CsCl₄ (#14) was studied in r2SCAN+rVV10, where its mean Bader basin volume (Cs) equals 35.8 Å³ and its mean Bader basin volume (Cl) equals 29.5 Å³.
Within r²SCAN, Gd₅Pt₃ (#193) is found to have a mean Bader charge (Gd) of 1.32 e and a mean Bader charge (Pt) of -2.20 e.
La2CuInSe5 (Pnma) was studied in r²SCAN, where its formation energy equals -1.55 eV/atom.
Within r2SCAN+rVV10, Ta(110) in contact with C-terminated WC(0001) (remark: this method failed its lab check) is found to have a work of separation of 8.58 J/m², a work of adhesion (at most twice the metal's surface energy) of 5.72 J/m² and a contact angle of 0 degrees.
Free carriers (electrons) in LaInTe₂ (#38) was studied in r2SCAN+SOC (remark: The undoped crystal's own electrons and holes change the coefficient by 10 μV/K or more up to 10¹⁹ per cm³ at 600 K and up to 10¹⁹ at 900 K, and the second set's often at heavier doping and lower temperature too. Those values hang on the gap, and on giving electrons and holes the same relaxation time. r2SCAN usually makes a gap too narrow. HSE06 gives these bands a gap of 0.41 eV), where its highest power factor over relaxation time (300 K) equals 11 ×10¹⁰ W/(m K² s), its highest power factor over relaxation time (600 K) equals 26 ×10¹⁰ W/(m K² s) and its highest power factor over relaxation time (900 K) equals 51 ×10¹⁰ W/(m K² s).
Within PET-OMat-S (machine-learned potential), NpCuTe₂ (#14) (remark: doubtful: it relaxed to a cell whose proportions differ from the given one's by over 8%) is found to have a shear modulus (Hill average) of 20.60 GPa, a Young's modulus (Hill average) of 52.92 GPa, a Poisson's ratio (Hill average) of 0.285, a longitudinal speed of sound in a polycrystal of 2.799 km/s, a transverse speed of sound in a polycrystal of 1.536 km/s and an elastic Debye temperature of 171.1 K.
CaZnUO₅ (#29) was studied in r²SCAN, where its magnetic moment equals 0.00 μB/atom.
a (001)-oriented Rb₂ZrCl₂I₄ surface (#12) (12.8-Å-thick slab) was studied in sX-LDA, where its calculated smallest direct gap equals 2.627 eV.
Ba₂MnTe₃ (#62) (calculated at 300 K) was studied in r2SCAN+rVV10, where its median free path (heat carriers) equals 20 nm, its median speed (heat carriers) equals 1.5 km/s and its median lifetime (heat carriers) equals 14 ps.
HfNi₃ (#194) was studied in r²SCAN, where its field gradient Vzz (Hf) equals -6.41 ×10²¹ V/m², its field gradient's asymmetry (Hf) equals 0.00, its quadrupole coupling size (Hf) equals 522 MHz, its highest NQR line (Hf) equals 112 MHz, its field gradient Vzz (Ni) equals 3.21 ×10²¹ V/m² and its field gradient's asymmetry (Ni) equals 0.97.
Within r2SCAN+U, Ti₂VO₄ (#12) (temperature: 300) is found to have a share of the heat-carrying phonons' scattering that is by four-phonon collisions at 300 K by the Boltzmann equation in r2SCAN+U of 3.3 % and a free path beyond which half of the heat is carried at 300 K by the Boltzmann equation in r2SCAN+U of 42.6 nm.
Within GGA-PBEsol, HfRuAl₂ (#216) is found to have a lowest optical phonon at the zone centre (negative if imaginary) of 149.4 cm⁻¹.
a (131)-oriented Sc₆S₅ surface (#12) (terminated by Sc₆S₅ over Sc₆S₅) was studied in r²SCAN, where its outer atoms move out from slab middle (S) equals 0.19 Å.
Within r²SCAN, MnPaPu₂O₈ (#2) is found to have an electron effective mass of 12.00 m_e.
InBiS₃ (#36) was studied in MACE-MPA-0+D3(BJ) (machine-learned potential), where its lowest optical phonon at the zone centre (negative if imaginary) equals 20.96 cm⁻¹.
a (110)-oriented Li₂CaI₄ surface (#12) (13.0-Å-thick slab) was studied in LAK (remark: doubtful: it includes the strain energy of another functional's geometry), where its surface energy equals 0.23 J/m2.
The (001) surface of ZrCr2 (Cmcm) (ending in half a plane of Cr over Zr) was studied in r²SCAN, where its outer atoms move out from slab middle (Cr) equals -0.02 Å.
Within r²SCAN, TiCr₄Al (#216) is found to have a field gradient Vzz (Ti) of 0.00 ×10²¹ V/m², a field gradient Vzz (Cr) of -3.00 ×10²¹ V/m², a field gradient's asymmetry (Cr) of 0.00, a quadrupole coupling size (Cr) of 10.9 MHz, a highest NQR line (Cr) of 5.44 MHz and a field gradient Vzz (Al) of 0.00 ×10²¹ V/m².
Within r²SCAN, PdGa on Si(110) is found to have an interface energy of 0.83 J/m².
Within WC, BaMgLaBiO₅ (#44) is found to have a hole mass (harmonic mean over directions) of 1.669 m_e.
Sc₂NO (#166) was studied in MACE-MPA-0 (machine-learned potential), where its lowest optical phonon at the zone centre (negative if imaginary) equals 196.1 cm⁻¹.
Ca12Ag6In (Im-3) was studied in r²SCAN, where its unscreened plasma energy of free electrons equals 2.31 eV, its lowest plasmon equals 9.31 eV, its plasmonic quality −ε1/ε2 at 633 nm equals 0.86, its sunlight absorbed by an opaque piece equals 33 %, its daylight through a 10 nm film equals 44 % and its mean interband ε2 from 800 to 2500 nm equals 38.
MgPtAsO6 (P-31c) was studied in r²SCAN, where its volume equals 10.5 Å³/atom.
Within r2SCAN+U shifted to the HSE06 gap, Sr₂YNi₂AlO₇ (#46) is found to have an onset of direct absorption at 1 per μm of 3.78 eV, a calculated onset above band gap of 1.01 eV, an onset of direct absorption at 10 per μm of 4.80 eV, a direct absorption at 589 nm of 0.00 per μm and an efficiency of an ideal solar cell 0.5 μm thick by direct absorption of 0.7 %.